Computed values

Compound & Method & S_vib at 50 K [J/(mol K)] & S_vib at 100 K [J/(mol K)] & S_vib at 200 K [J/(mol K)] & S_vib at 298 K [J/(mol K)] & S_vib at 600 K [J/(mol K)] & S_vib at 1000 K [J/(mol K)] \\
\hline
stillwellite-type BO5PSr & r2SCAN meta-GGA & 9.6 & 33.6 & 82.4 & 124.8 & 227.2 & 318.4 \\